DFT results

LiBiS2 in R-3m, -0.75% biaxial strain in the (0001) plane
functional: DD-r2SCANH
theoretical VBM–CBM gap: 2.26 eV

FePd₉Al₂ in P4/mmm
functional: r²SCAN
shear elastic modulus: 57.2 GPa
Young modulus: 156 GPa
Poisson's ratio ν: 0.36
theoretical density: 10.2 g/cm³
K: 183 GPa
Ranganathan–Ostoja-Starzewski anisotropy index: 1.6

CsBiO₃ in R3̄
functional: r2SCAN shifted to the HSE06 gap
long-wavelength index of refraction: 1.98
electronic dielectric constant: 3.92
optical constant n at 589 nm: 2.10
double refraction at long wavelengths: 0.054
Δn(589 nm): 0.085
threshold energy for direct absorption of 1 per micrometer: 2.70 eV

Y₄Bi₂S₉ in P3̄c1
functional: r2SCAN+rVV10
number of 4d electrons per yttrium atom in filled states: 1.7
number of 6s electrons per bismuth atom in filled states: 2.0
normalized first moment of the occupied Bi 6s projected density of states about the VBM: -9.82 eV
number of 6p electrons per bismuth atom in filled states: 2.1
number of 3p electrons per sulfur atom in filled states: 4.8
normalized first moment of the occupied S 3p projected density of states about the VBM: -2.08 eV

Ba₂Ni₂Au in Immm
functional: r²SCAN
electric field gradient V_zz at Ba: -5.89 ×10²¹ V/m²
(V_xx − V_yy)/V_zz at the Ba site: 0.94
magnitude of the Ba quadrupole coupling constant: 33.6 MHz
highest nuclear quadrupole resonance frequency of barium: 19.1 MHz
electric field gradient V_zz at Ni: 4.60 ×10²¹ V/m²
(V_xx − V_yy)/V_zz at the Ni site: 0.57

AgCr5S8 in P21/m
functional: r²SCAN
hole effective mass at 16° from [101̄]: 1.2 m_0
hole eff. mass (b direction): 3.2 m_0
hole effective mass at 23° from [101]: 5.5 m_0

Sc₃Mg₁₃ in Amm2
functional: r²SCAN
K_0: 44 GPa

Ba₃BiO in Pm3̄m
functional: r2SCAN+rVV10
F_vib including zero-point energy at 50 K: 18 meV/atom
F_vib including zero-point energy at 100 K: 9 meV/atom
F_vib including zero-point energy at 200 K: -22 meV/atom
F_vib including zero-point energy at 298 K: -65 meV/atom
F_vib including zero-point energy at 600 K: -241 meV/atom
F_vib including zero-point energy at 1000 K: -535 meV/atom

Ca₃FeRuO₈ in R3m
functional: v2-sregTM
magnetization M: 0.43 μB/atom

Pt₂AuAl in P4/mmm
functional: r²SCAN
Pt 5d PDOS at E_F (states/eV/Pt atom): 0.18
Au 5d PDOS at E_F (states/eV/Au atom): 0.11
Al 3p PDOS at E_F (states/eV/Al atom): 0.20

YNi₂Cu₃ in P6/mmm
functional: r²SCAN
Fermi-level density of states: 0.35 per eV per atom

stannite Cu₂CdSnS₄, Sn-on-Cu antisite
functional: r2SCAN with HSE06 band edges
remark: further charges may be stable
emission linewidth at 300 K for electron capture by the +2 charge state: 0.34 eV

BaB₂TeO₆ in R3̄
functional: r²SCAN
n-type DOS effective mass: 1.8 m_0
N_c at 300 K: 5.9e+19 per cm³
energy separation to the next conduction band: 1.26 eV
m_h: 3.2 m_0
valence band DOS mass: 7.6 m_0
valence-band effective DOS at 300 K: 5.2e+20 per cm³

Ba₃ScBi₃ in Cmce
functional: r2SCAN+rVV10
theoretical smallest direct gap: 0.93 eV
theoretical E_gap with SO coupling: 0.63 eV

CaAl2Si2-type BaCd₂As₂, As-on-Cd antisite
functional: r2SCAN+rVV10 with HSE06 band edges
remark: further charges may be stable
(+1/0) charge transition level above the VBM: 0.98 eV
(+1/0) charge transition level below the CBM: 0.01 eV

Cr₃Si in Pm3̄n
functional: r²SCAN
theoretical density: 6.67 g/cm³
decomposition energy (negative if stable): -17 meV/atom
cohesive energy of the solid: 3.94 eV per atom
D(E_F): 0.58 per eV per atom
expt.: density 6.45 g/cm³

Mo₂GaC MAX phase in P6₃/mmc
functional: LDA
remark: doubtful: it includes the strain energy of another functional's geometry
E_form: -0.18 eV per atom

Ba₃(AsO₄)₂ in R3̄m, K-on-Ba substitution, 6c position, (x, y, z) = (0, 0, 0.21)
functional: r2SCAN with HSE06 band edges
remark: further charges may be stable
zero-phonon line for electron capture in charge state 0: 4.94 eV
structural relaxation energy after a defect of charge 0 captures an electron: 1.73 eV
mean phonon energy E_ph for capture of an electron by the 0 charge state: 51 meV
lower limit of the Huang-Rhys parameter for electron capture at q = 0: 33.7
classical ΔE_b for nonradiative electron capture at charge 0: 1.49 eV
peak photon energy emitted if electron capture by the 0 charge state is radiative: 3.21 eV

CdGa₂Se₂Te₂ in C2
functional: r2SCAN+D3(BJ)
one-third of the trace of the high-frequency dielectric tensor: 7.686
directionally averaged long-wavelength refractive index: 2.772

chalcopyrite CuAlTe₂, Cd-on-Al substitution
functional: a hydrogen-like model (on r2SCAN's band mass)
remark: a hydrogen-like estimate
acceptor ionization energy ΔE_A from the valence band edge: 0.06 eV
ionization energy of the deepest defect level, measured from the nearer band edge: 0.06 eV

InBi in P4/nmm, +1.6% biaxial strain parallel to (110)
functional: mBEEF
remark: doubtful: the k-mesh, or the interpolation on it, may be too coarse
density of states N(E) averaged over approximately E_F ± 0.2 eV: 0.235 states/eV per atom
average v_F: 6.088 10⁵ m/s

La₄O₄Se₃ in Amm2, electron carriers
functional: r2SCAN + SOC
maximum PF/τ at 300 K: 17 ×10¹⁰ W/(m K² s)
maximum PF/τ at 600 K: 48 ×10¹⁰ W/(m K² s)
maximum PF/τ at 900 K: 74 ×10¹⁰ W/(m K² s)

Ba₂ZnSe₃ in Pnma, (100) facet, Ba termination above Se, half a layer of Ba, Se, Zn and Se, from the bulk band edges
functional: r2SCAN+rVV10
surface IP: 3.06 eV

Mg3NiRh2 in Cmmm, (100) surface, no spin
functional: PBEsol
γ_surf: 1.65 J/m^2

TcI₂F₂ in Immm
functional: HSE06
theoretical VBM–CBM gap: 1.60 eV

Sc₂HfPt₂ in P4/mbm
functional: r²SCAN
number of 3d electrons per scandium atom in filled states: 1.7
Sc 3d-band center vs. E_F (occupied states): -2.59 eV
number of 5d electrons per hafnium atom in filled states: 3.0
Hf 5d-band center vs. E_F (occupied states): -2.26 eV
number of 5d electrons per platinum atom in filled states: 9.0
Pt 5d-band center vs. E_F (occupied states): -4.06 eV

WNbS₂Se₂ in P6̄m2
functional: r2SCAN+D3(BJ)
volume: 19.9 Å³/atom

La₁₀Ge₄N₃ in I4/mmm
functional: r²SCAN
plasma frequency ω_p: 3.00 eV
rms band velocity at the Fermi level: 3.89 ×10⁵ m/s
product of resistivity and mean free path: 22.2 ×10⁻¹⁶ Ω m²
minimum plasma frequency: 1.97 eV
highest plasma frequency ω_p in any direction: 3.40 eV
product of bulk resistivity and mean free path (ρ_0λ) along the optimal axis: 17.9 ×10⁻¹⁶ Ω m²

Li₂Mo₂O₅(SeO₃)₂ in Pmn2₁, with r2SCAN cell and atomic positions
functional: r2SCAN0
theoretical VBM–CBM gap: 4.66 eV

KPbInF₆ in Imma
functional: r²SCAN
theoretical smallest direct gap: 4.19 eV
theoretical E_gap with SO coupling: 3.95 eV

YCrO4F in C2/m
functional: r²SCAN
shear elastic modulus: 27.9 GPa
Young modulus: 74.8 GPa
Poisson's ratio ν: 0.34
theoretical density: 3.56 g/cm³
K: 76.5 GPa
Ranganathan–Ostoja-Starzewski anisotropy index: 3.2

Ge_Si substitutional impurity at the ZrSi₂(010)∥Si(001) interface, 1.69 x 10^14 cm^-2
functional: r²SCAN
remark: an idealized interface; this method failed its lab check
electron injection barrier at the contact: 0.23 eV
hole barrier height: 0.55 eV